{"formula": "Rh2CdHg3", "sg": "Cmmm, no. 65", "case": "-3% uniaxial deformation along [010]", "xc": "PET-OMat-S (machine-learned potential)", "lowest optical phonon at the zone centre (negative if imaginary) [cm⁻¹]": 59.34}
{"formula": "NaRhS2", "sg": "R-3m, no. 166", "xc": "PET-OMat-S (machine-learned potential)", "lowest optical phonon at the zone centre (negative if imaginary) [cm⁻¹]": -66.69}
{"formula": "CH3Cl", "sg": "Cmc21, no. 36", "xc": "rVV10", "lowest optical phonon at the zone centre (negative if imaginary) [cm⁻¹]": 75.83}
{"formula": "MgSnBr6", "sg": "R-3, no. 148", "case": "biaxially strained by +3% in the (0001) plane", "xc": "r2SCAN+D3(BJ)", "lowest optical phonon at the zone centre (negative if imaginary) [cm⁻¹]": 54.95, "mean electronic relative permittivity": 4.423, "long-wavelength refractive index (mean over directions)": 2.103}
{"formula": "ScIrCoGa", "sg": "F-43m, no. 216", "xc": "PBEsol", "lowest optical phonon at the zone centre (negative if imaginary) [cm⁻¹]": 177.6, "electron-phonon coupling constant λ": 0.045, "electrons' mean free path at 300 K [nm]": 53.06}
{"formula": "Cu7Ga", "sg": "Fm-3m, no. 225", "xc": "GFN1-xTB (tight binding)", "lowest optical phonon at the zone centre (negative if imaginary) [cm⁻¹]": 43.88}
{"formula": "HfLu2Au", "sg": "P4/mmm", "xc": "PBEsol", "lowest optical phonon at the zone centre (negative if imaginary) [cm⁻¹]": 74.36}
{"formula": "HgZn2SSe2", "sg": "P3m1, no. 156", "xc": "PBEsol", "lowest optical phonon at the zone centre (negative if imaginary) [cm⁻¹]": 26.68}